First-principles data

formula; system; method; remark; result
As_Ge at the TiGe2(010)/Ge(001) interface; 1.24×10¹⁴ cm⁻²; HSE06; "the contact is strongly strained; the reference site may not be converged; an idealized interface; the same calculation in r2SCAN failed its lab check"; "ΔE_seg (bulk Ge → interface) -1.24 eV; impurity segregation energy (interface minus bulk TiGe2) -0.27 eV; partitioning energy (bulk TiGe2 minus bulk Ge) -0.97 eV"
Ni in place of W at the interface of WSi2(110) on Si(111); 1.95×10¹⁴ per cm²; r2SCAN; "another sort of site lies lower; the contact is strongly strained; a lone dopant may differ; an idealized interface; this method failed its lab check"; impurity segregation energy (interface minus bulk WSi2) -1.15 eV
Zn in place of In at the interface of TiN(001) on InP(001); 0.72×10¹⁴ per cm²; r2SCAN; "a nearly equal site gives another shift; the reference site may not be converged; an idealized interface; this method failed its lab check on Si and Ge"; impurity segregation energy (interface minus bulk InP) -0.38 eV
Ti substituting for Ni at the type-B NiSi2(111)/Si(111) interface; 0.49×10¹⁴ cm⁻²; r2SCAN; "another sort of site lies lower; an idealized interface; this method failed its lab check"; "impurity segregation energy (interface minus bulk NiSi2) -0.17 eV; ΔΦBn (doped − undoped) -0.14 eV"
Si0.75Ge0.25/Si(001) heterostructure with an interfacial Ge or Si atom replaced by Tl; 0.84×10¹⁴ cm⁻²; r2SCAN; the alloy is an ordered stand-in; "ΔE_seg (bulk Si → interface) -0.10 eV; impurity segregation energy (interface minus bulk Si0.75Ge0.25) 0.06 eV"
N in place of Si at the interface of C54-TiSi2(010) on Si(001); 0.67×10¹⁴ per cm²; r2SCAN; "another sort of site lies lower; a nearly equal site gives another shift; the contact is strongly strained; an idealized interface; this method failed its lab check"; "ΔE_seg (bulk Si → interface) -2.06 eV; difference in dopant formation energy, interface minus bulk C54-TiSi2 -2.39 eV"
Pd(001)/GaN(0001) interface with Te on the N site; 1.42×10¹⁴ cm⁻²; HSE06; "the reference site may not be converged; an idealized interface; the same calculation in r2SCAN failed its lab check on Si and Ge"; impurity segregation energy (interface minus bulk GaN) -3.64 eV
Cl as an interstitial at the interface of NiSi2(110) on Si(110); 0.8×10¹⁴ per cm²; r2SCAN; "another sort of site lies lower; an idealized interface; this method failed its lab check"; "ΔE_seg (bulk Si → interface) -0.78 eV; impurity segregation energy (interface minus bulk NiSi2) -3.67 eV; ΔΦBn (doped − undoped) 0.05 eV"
Te-on-As substitutional defect at the interface of AlAs on (001)-oriented GaAs; 0.78×10¹⁴ cm⁻²; r2SCAN; -; "impurity segregation energy (interface minus bulk GaAs) 0.05 eV; impurity segregation energy (interface minus bulk AlAs) -0.05 eV"
β-Si3N4/Si(111) interface with Bi substituted for Si; 1.95×10¹⁴ cm⁻²; HSE06; "a nearly equal site gives another shift; an idealized interface; this method failed its lab check"; "ΔE_seg (bulk Si → interface) -0.60 eV; E_seg from bulk β-Si3N4 -6.75 eV; dopant partitioning energy, β-Si3N4 relative to Si 6.15 eV; electron potential energy step due to the dopant, Si3N4 side minus Si side 0.41 eV"
substitutional Sb on the Ge site at the GaAs/Ge(001) interface; 1.55×10¹⁴ cm⁻²; r2SCAN; -; ΔE_seg (bulk Ge → interface) -0.09 eV
Si→Ga substitution at the CoSi2(001)/Si(001) interface (0.5 ML Co model); 1.69×10¹⁴ cm⁻²; r2SCAN; "the contact is strongly strained; an idealized interface; this method failed its lab check"; "ΔE_seg (bulk Si → interface) -0.69 eV; impurity segregation energy (interface minus bulk CoSi2) -0.56 eV; partitioning energy (bulk CoSi2 minus bulk Si) -0.12 eV"
Co in place of Pt at the interface of PtSi(110) on Si(111); 1.3×10¹⁴ per cm²; HSE06; "an idealized interface; the same calculation in r2SCAN failed its lab check"; "impurity segregation energy (interface minus bulk PtSi) 0.36 eV; ΔΦBn (doped − undoped) 0.07 eV"
Se_Si at the Er3Si5(11-21)/Si(001) interface; 1.69×10¹⁴ cm⁻²; r2SCAN; "another sort of site lies lower; a lone dopant may differ; an idealized interface; this method failed its lab check"; "ΔE_seg (bulk Si → interface) -2.60 eV; impurity segregation energy (interface minus bulk Er3Si5) 0.00 eV; partitioning energy (bulk Er3Si5 minus bulk Si) -2.60 eV; ΔΦBn (doped − undoped) -0.27 eV"
N_Si at the Al(001)/Si(001) interface; 1.69×10¹⁴ cm⁻²; HSE06; "another sort of site lies lower; the contact is strongly strained; a lone dopant may differ; an idealized interface; the same calculation in r2SCAN failed its lab check"; ΔE_seg (bulk Si → interface) -2.56 eV
In in place of Si at the interface of SiO2 on Si(111), abrupt model; 0.49×10¹⁴ per cm²; r2SCAN; "an idealized interface; this method failed its lab check"; ΔE_seg (bulk Si → interface) -0.48 eV